crystal & space group & functional & total spin moment [μB per formula unit] \\
\hline
HgSb$_2$ & Pna2$_1$, orthorhombic & DFT-r2SCAN & 0.00 \\